When orthorhombic ordered CdSe$_{0.25}$S$_{0.75}$ (Pmn2$_{1}$, #31) is calculated with r²SCAN and r²SCAN+rVV10 (remark: signs depend on the cell's orientation), the electrons' part of the Pockels coefficient (r33) is 1.98 pm/V, the electrons' part of the Pockels coefficient (r23) is -1.01 pm/V, the electrons' part of the Pockels coefficient (r13) is -1.01 pm/V, the electrons' part of the Pockels coefficient (r51) is -0.99 pm/V and the electrons' part of the Pockels coefficient (r42) is -1.00 pm/V.

We ran DFT (r2SCAN) on tetragonal FeIrRh$_{2}$ (I4/mmm, #139) and found that its electrons per atom (filled shells, Fe 3d) is 6.4, its band centre from the Fermi level (filled shells, Fe 3d) is -3.57 eV, its electrons per atom (filled shells, Rh 4d) is 8.2, its band centre from the Fermi level (filled shells, Rh 4d) is -3.11 eV, its electrons per atom (filled shells, Ir 5d) is 7.9 and its band centre from the Fermi level (filled shells, Ir 5d) is -3.46 eV.

We ran DFT (r2SCAN) on rhombohedral LiO$_{8}$ (R$\bar{3}$m, #166) and found that its interband ε2 (0.5 eV) is 14, its interband ε2 (0.75 eV) is 7.7, its interband ε2 (1 eV) is 3.3, its interband ε2 (1.25 eV) is 0.83, its interband ε2 (1.5 eV) is 0.09 and its interband ε2 (2 eV) is 0.01.

We ran hybrid DFT (HSE06) on tetragonal N$_{3}$Ta$_{4}$ (I4/mmm, #139) and found that its formation energy is -1.0 eV per atom.

We ran DFT (r2SCAN) on Al substituting for Be in NaBeP (P-6m2) (12.5% Al) (remark: doubtful) and found that its net spin moment of the cell is 0.334 μB and its largest spin moment on one atom is 0.030 μB.

We ran r²SCAN with HSE06 band edges on a ScPd$_{3}$ contact to 4H-SiC(0001) (remark: this method failed its lab check) and found that its electron barrier is 1.54 eV and its hole barrier is 1.59 eV.

When hexagonal N$_{2}$Ti$_{3}$Zn (P6$_{3}$/mmc, #194) is calculated with PET-MAD-S 1.6 (machine-learned potential), the bulk modulus is 161 GPa.

We ran r²SCAN0 on tetragonal AgAuCaGeTe$_{4}$ (I$\bar{4}$, #82) and found that its theoretical band gap is 1.8 eV.